DFT results

According to r²SCAN+rVV10, Cl7CsPb3 (space group No. 12) has a me* of 0.54 m0.
According to r²SCAN, Fe4Ga (space group I4/m) has a rate of change of the top mode's frequency with pressure of 3.3 cm-1/GPa, a mode Grüneisen parameter of the highest-frequency phonon of 1.76, a min. Grüneisen γ (modes ≥ 50 cm-1) of 0.86 and a bulk modulus of 148 GPa.
According to r²SCAN, a neutral interstitial helium atom in CuPSr (space group No. 187) (24-atom supercell, referenced to the pure elements) has a formation energy E_f of 1.0 eV.
According to PBEsol, CuPdSnZn (space group No. 119) has a lowest q = 0 optical phonon frequency ν_opt (minus sign if imaginary) of 99.86 cm⁻¹, an e-ph resistivity at 300 K (I ∥ ab) of 9.536 micro-ohm cm, a c-axis resistivity due to electron-phonon scattering at 300 K of 19.84 micro-ohm cm, a λ of 0.304 and an electron mean free path λ (300 K) of 12.75 nm.